1. Sr2CuAsTe (P63/mmc): r2SCAN+rVV10 conventional cell volume 273.7 Å³, number of formula units Z 2
2. RbTlO2 (R-3m): PW91 unit cell volume (hexagonal axes, 12 atoms) 212.5 Å³
3. Nb2VCu (Ama2): DFT (r2SCAN) cell volume V 247.8 Å³, number of atoms in the cell 16
4. RuOCl2F (P42/mnm): DFT (r2SCAN) unit cell volume (Z = 4) 414.0 Å³
5. KLaHfPbO6 (F-43m): DFT-PBEsol volume of the unit cell (40 atoms) 571.4 Å³
6. FeCoSi (P3m1): r2SCAN+rVV10 cell volume V 63.72 Å³, number of formula units Z 2, volume per atom 10.62 Å³
7. Ag3Au3Sn2 (R3m): DFT-PBEsol conventional cell volume (hexagonal axes, 24 atoms) 444.2 Å³
8. Mg3BeN2O (P4/mmm): DFT (r2SCAN) volume of the conventional unit cell (Z = 1) 71.54 Å³, volume per atom 10.22 Å³